Computed values

Re₂OF₈ (space group C2/m, No. 12)
functional: r²SCAN+rVV10
unit-cell volume: 307.8 Å³
number of formula units Z: 2

Fe₅Co₃ (space group I4/mmm, No. 139)
functional: DFT-HSE06
unit-cell volume (16 atoms): 190.7 Å³

CaBe₂N₂ (space group I4/mcm, No. 140)
functional: DFT-r2SCAN
unit-cell volume (20 atoms): 209.4 Å³
volume per atom: 10.47 Å³

BaAl₂ZrO₆ (space group P4/mmm, No. 123)
functional: DFT-PBEsol
unit-cell volume: 103.9 Å³
number of formula units Z: 1
volume per atom: 10.39 Å³

In5As3SO2 (space group Pmm2)
functional: DFT (LDA)
unit-cell volume (11 atoms): 280.0 Å³

VCo2 (space group Immm)
functional: DFT-PBEsol
unit-cell volume (Z = 2): 65.32 Å³

V₂RhNi₈ (space group C2/m, No. 12)
functional: DFT-r2SCAN
unit-cell volume (Z = 2): 243.7 Å³

Tc₄AlSi₃ (space group I4/mmm, No. 139)
functional: DFT-r2SCAN
unit-cell volume: 208.3 Å³
number of atoms in the cell: 16